Simulation summary

Task: estimate the PBEsol result for MgRb2I2Cl2 (space group I4/mmm).
Answer: average high-frequency dielectric constant 2.893, direction-averaged n(0) 1.701 and linear birefringence (e-ray index minus o-ray index) -0.121

Q: What does r2SCAN give for Na2PdSe2O8 (space group P-1)?
A: The largest ω_LO among the polar modes is 969 cm^-1.

Task: estimate the r²SCAN with HSE06 band edges result for O on S's site in YPS4 (space group I41/acd) (site 32g at 0.07 0.0 0.84, in the growth that favours it most) (remark: further charges may be stable).
Answer: formation energy ΔE_f with the Fermi level at the center of the bandgap 0.61 eV

Q: What does r2SCAN give for the (001) face of Ti6C3N2 (space group C2/m) (top layer a half layer of N, then 3 Ti)?
A: The surface energy σ is 2.87 J/m^2.

Task: estimate the r²SCAN with spin–orbit coupling result for C8H6Br2HgN4 (space group P21/c).
Answer: SOC-induced valence-band spin splitting 0.00 meV, coefficient α of the SOC-induced valence-band spin splitting 0.00 eV Å, spin-orbit-induced spin splitting in the conduction band 0.00 meV and linear spin-splitting coefficient of the conduction band 0.00 eV Å

Q: What does HSE06+D3(BJ) give for Sn substituting for Bi (7-fold site) in Bi2OSF2 (space group Pmc21) (1 in 8) (remark: doubtful)?
A: The calculated maximum gap around the Fermi energy is 1.341 eV.

Q: What does r²SCAN+rVV10 give for InSc2AgTe4 (space group Cmcm)?
A: The Fermi-level DOS including spin-orbit effects is 0.03 per eV per atom.

Task: estimate the r2SCAN result for Mn2Zr (space group R-3m).
Answer: average volume of zirconium atoms by Bader partitioning 16.2 Å³ and average volume of manganese atoms by Bader partitioning 16.7 Å³

Q: What does r2SCAN give for IrMoZr2 (space group P4/mmm)?
A: The density of states at the Fermi level is 0.69 per eV per atom.

Task: estimate the r2SCAN result for the (001) surface of YGaO3 (space group C2/c) (ending in O over O and O, from the bulk band edges).
Answer: CBM depth below vacuum 2.23 eV

Task: estimate the HSE06 result for SnS (space group Cmcm).
Answer: calculated bandgap 1.30 eV
In experiments on SnS (Pnma), the band gap is 1.06 eV (single crystal, 300 K, indirect, XPS and IPES).

Q: What does r²SCAN+rVV10 give for Ag5PTe4Br2 (space group Amm2)?
A: The cell volume per atom is 27.2 Å^3/atom.